DFT results

compound & space group & theory & remark & result \\
\hline
AuBa$_3$NaO$_6$ & R-3c, rhombohedral & r2SCAN & - & unit cell volume (hexagonal axes) 1071 Å³; number of atoms in the cell 66 \\
monoclinic BaSr$_3$CaO$_5$ & Cm & HSEsol+SOC & - & unit cell volume 335.6 Å³; number of formula units Z 2 \\
PuFe3B2 & P6/mmm & AM05 & doubtful & volume of the unit cell 59.93 Å³; number of atoms in the cell 6 \\
amarantite (Fe$_2$O(SO$_4$)$_2$·7H$_2$O) & - & r2SCAN+U+rVV10 & - & volume of the conventional unit cell 645.3 Å³; number of formula units Z 2 \\
LaTi$_2$Zn & P4mm, tetragonal & HSE06 & - & volume of the unit cell 83.38 Å³; number of formula units Z 1 \\
Ca2Ru2O7 & P21 & r2SCAN & - & cell volume 524.9 Å³; number of atoms in the cell 44; volume per atom 11.93 Å³ \\
Cl$_6$Hg$_2$KTl & C2/c, monoclinic & r2SCAN+rVV10 & - & unit cell volume 1135 Å³; number of atoms in the cell 40; volume per atom 28.37 Å³ \\
Ca$_2$O$_5$Sc$_2$ & Cmcm, orthorhombic & r2SCAN & - & cell volume V 445.0 Å³; number of atoms in the cell 36 \\
Ca2ZnN2 & I4/mmm & r2SCANh & - & cell volume (10 atoms) 159.3 Å³ \\
CsZnSbCl6 & P312 & PET-OMat-S (machine-learned potential) & - & conventional cell volume 312.2 Å³; number of atoms in the cell 9 \\
GdPdAl & Pnma & r2SCAN & - & cell volume (12 atoms) 241.8 Å³ \\
GaMgO$_4$Sc & Imma, orthorhombic & MACE-MPA-0 (machine-learned potential) & - & volume of the unit cell 322.8 Å³; number of formula units Z 4 \\